Calculated properties

DFT (PBEsol) run on Ti2TaC2N [P-3m1] finished: S(298.15 K) = 95.10 J/(mol K)
DFT (PBEsol) run on wurtzite AlSb [P63mc] finished: S(298.15 K) = 67.12 J/(mol K) [measured: AlSb (F-43m): standard entropy 64.2 J/(mol K) (298.16 K, low-temperature specific heat)]
DFT (PBEsol) run on InAlSb2 [P3m1] finished: S(298.15 K) = 156.52 J/(mol K)
DFT (PBEsol) run on ilmenite-type ZnSiO3 [R-3] finished: S(298.15 K) = 71.95 J/(mol K) [measured: ZnSiO3 (phase not stated): standard entropy 21.4 cal/(mol K) (298 K)]
DFT (PBEsol) run on BAlSb2 [R3m] finished: S(298.15 K) = 112.64 J/(mol K)
DFT (PBEsol) run on rutile GeO2, P = 12 GPa finished: S(298.15 K) = 40.32 J/(mol K) [measured: GeO2 (α, tetragonal, P42/mnm) at ambient pressure: standard entropy 40 J/(mol K)]
DFT (PBEsol) run on hexagonal-diamond Ge, P = 3 GPa finished: S(298.15 K) = 31.86 J/(mol K) [measured: Ge (cubic, Fd-3m) at ambient pressure: standard entropy 31.09 J/(mol K) (298.15 K)]
PET-OMAD-S (machine-learned potential) run on Ga3AlAs4 [R3m] finished: S(298.15 K) = 257.12 J/(mol K)